formula & functional & segregation free energy at grain boundaries (ΔF_seg) [eV] & E_seg,min [eV] & volume change per dissolved impurity atom [Å³] \\
\hline
Al alloyed with K (T = 850 K) & r²SCAN & -1.717 & -2.531 & 22.174 \\
Ag in Al at 650 K & r²SCAN & -0.217 & -0.273 & 1.89 \\
Ti alloyed with Hf (T = 700 K) & r²SCAN & -0.147 & -0.167 & 5.187 \\